First-principles data

Task: estimate the HSE result for P in place of Si at the interface of TiSi(101) on Si(001) (1.69×10¹⁴ per cm²) (remark: an idealized interface; the same calculation in r2SCAN failed its lab check).
Answer: segregation energy (from the interior of Si) -1.00 eV, segregation energy (from the interior of TiSi) 0.03 eV, partition energy (inside TiSi less inside Si) -1.03 eV and shift of the electron barrier (doped less clean) -0.03 eV